Simulation summary

MoWNb₃ in C2/m; r²SCAN; net magnetisation per formula unit: 0.00 μB
Pd3AuZn3In in R3m; r²SCAN; magnetic moment: 0.00 μB per formula unit
ZnCu₂SiTe₂Se₂ in C2; HSE; net magnetic moment: 0.00 μB per formula unit
TcZn₂O₄ in C222₁; r²SCAN; magnetic moment: 0.00 μB/formula unit
Pr2SiO5 in P21/c; r²SCAN (remark: 4f moments left out); magnetic moment: 0.00 μB per formula unit
ReFe₂O₆ in P4₂/mnm; PBE+U; magnetic moment: 0.00 μB/formula unit
WBaON₂ in Pc; r²SCAN; net moment: 0.00 μB/formula unit
Nb₈CaSr₁₅O₂₄N₈ in Cm; r²SCAN; net magnetic moment: 0.00 μB per formula unit
cubic SnRuMn₂ in F-43m; r2SCAN+rVV10 (remark: other calculations of this phase find no net moment); total spin moment: 8.00 μB per formula unit
Fe₅Si₂Ge in I4/mmm; GGA-PBEsol (remark: another spin order may be lower); net moment: 3.85 μB/formula unit
NiAgPO₄ in Pnma; r²SCAN; magnetic moment: 0.00 μB per formula unit
Al₂Co₃Mn₃ in Pn-3m; r²SCAN; magnetic moment: 6.0 μB/formula unit
InCrO3 in R-3; r2SCAN+rVV10; magnetic moment per formula unit: 3.0 μB
Sn₆Ru₅Fe in C2/m; GGA-PBEsol (remark: another spin order may be lower); total spin moment per formula unit: 4.39 μB
PrVO4 in P21/c; r²SCAN (remark: 4f moments left out); net magnetic moment: 0.00 μB/formula unit
Y₂O₃ in R-3c; r²SCAN; total magnetic moment: 0.00 μB per formula unit
TiNiSi-type SnPtLa; r²SCAN; total spin moment: 0.00 μB/formula unit
TlPtMnTi in F-43m; TASK (remark: doubtful; another spin order may be lower); magnetic moment: 2.83 μB per formula unit
Pt₅Mn₃ in Im-3m; r²SCAN; total magnetic moment: 0.00 μB/formula unit
WFeS₂Se₂ in C2/m; LDA (remark: another spin order may be lower); net magnetic moment: 2.21 μB/formula unit
Mo5Mn6Si8 in Pnma; r²SCAN (remark: the magnetic order is undecided); magnetic moment per formula unit: 14.88 μB
Mn2Co3Si in Cmmm; GGA-PBEsol; total magnetic moment: 9.00 μB per formula unit
Mn₂Pb₃Si₄O₁₄ in P321; r²SCAN (remark: another spin order may be lower); total magnetic moment: 8.00 μB per formula unit
RuF2I2 in Cmmm; MS-PBEl (remark: not the ground state); magnetic moment per formula unit: 1.01 μB